Ti2Ir (space group I4/mmm) by HSE06 → lowest optical phonon at the zone centre (negative if imaginary) 179.3 cm⁻¹
ordered LiMg0.5Zn0.5H3 (space group R3, No. 146), at p = 6 GPa by r²SCAN → lowest optical phonon at the zone centre (negative if imaginary) 164.1 cm⁻¹, mean electronic relative permittivity 4.466, long-wavelength refractive index (mean over directions) 2.113, birefringence (extraordinary less ordinary index) 0.029